chromium diarsenide (CrAs$_2$) (P$\bar{6}$m2) was studied in DFT-LDA, where its unit cell volume (3 atoms) equals 48.79 Å³.

TaHfSi (P$\bar{6}$2m) was studied in r2SCAN meta-GGA, where its unit cell volume (Z = 3) equals 157.5 Å³.

Within r2SCAN meta-GGA, GaCu (Pnma) is found to have a volume of the conventional unit cell of 112.2 Å³ and a number of formula units Z of 4.

manganese tetrafluoride (MnF$_4$) (I4$_1$md) was studied in GGA-PBE, where its cell volume V (Z = 4) equals 245.2 Å³.

AlZn$_2$SrGe (I4mm) was studied in GGA-PBEsol, where its unit cell volume (Z = 2) equals 198.4 Å³.

C$_7$H$_3$F$_2$Sb (P2$_1$/m) was studied in MACE-MPA-0+D3(BJ) (machine-learned potential) (remark: doubtful: it relaxed to a cell whose proportions differ from the given one's by over 8%), where its cell volume V (26 atoms) equals 337.0 Å³.

Cs2HfS3 (Cmcm) was studied in HSE06 hybrid DFT, where its cell volume V (Z = 4) equals 815.8 Å³ and its volume per atom equals 33.99 Å³.

Within GGA-PBEsol, PtRhP (F$\bar{4}$3m) is found to have a unit cell volume (12 atoms) of 173.0 Å³.

Within r2SCAN meta-GGA, RbTlMo2O8 (P-3) is found to have a unit cell volume of 224.2 Å³ and a number of atoms in the cell of 12.

Within PET-OMAD-S (machine-learned potential), Sn$_2$CdPbSe$_4$ (P2/m) is found to have a cell volume V of 206.8 Å³ and a number of formula units Z of 1.

Au$_4$Ca$_3$Sr (P3m1) was studied in GGA-PBEsol, where its conventional cell volume equals 231.5 Å³ and its number of formula units Z equals 1.

Al$_6$NbTi (Cmmm) was studied in r2SCAN meta-GGA, where its unit cell volume equals 251.5 Å³ and its number of formula units Z equals 2.

ZrAl$_2$MgO$_6$ (R32) was studied in MACE-MPA-0+D3(BJ) (machine-learned potential), where its unit-cell volume (hexagonal axes) equals 284.7 Å³ and its number of atoms in the cell equals 30.

Zr6SiSb2 (P-62m) was studied in HSE06 hybrid DFT, where its unit-cell volume (Z = 1) equals 193.1 Å³.

Al$_4$PAs$_3$ (Amm2) was studied in GFN1-xTB (tight binding), where its cell volume (16 atoms) equals 344.6 Å³.

Within r2SCAN meta-GGA, Hf$_2$SiB (I4$_1$md) is found to have a cell volume V of 237.1 Å³, a number of atoms in the cell of 16 and a volume per atom of 14.82 Å³.

Within r2SCAN meta-GGA, barium thiosilicate (Ba$_2$SiS$_4$) (P2$_1$/m) is found to have a unit cell volume (14 atoms) of 381.7 Å³.

Al$_2$InNAsP (Pm) was studied in SevenNet-0 (machine-learned potential), where its unit cell volume equals 238.1 Å³ and its number of formula units Z equals 2.

B2 PdCu (Pm-3m) was studied in r2SCAN meta-GGA, where its unit cell volume (2 atoms) equals 26.46 Å³ and its volume per atom equals 13.23 Å³.

Within rVV10, Sn$_2$VS$_6$ (C2/m) is found to have a cell volume V of 395.1 Å³ and a number of formula units Z of 2.

Within revPBE, Cd$_5$SSe$_2$Te$_2$ (Imm2) is found to have a unit cell volume of 508.2 Å³ and a number of atoms in the cell of 20.

Cs<sub>3</sub>TaSe<sub>4</sub> (I-42m) was studied in PET-OMAD-S (machine-learned potential), where its volume of the conventional unit cell equals 782.7 Å³, its number of atoms in the cell equals 16 and its volume per atom equals 48.92 Å³.

Within r²SCAN+rVV10, CuLi$_2$Sb (F$\bar{4}$3m) is found to have a unit-cell volume of 246.7 Å³, a number of atoms in the cell of 16 and a volume per atom of 15.42 Å³.

nickel arsenide (NiAs) (Cmc2$_1$) was studied in revPBE (remark: doubtful), where its unit cell volume (Z = 12) equals 358.8 Å³.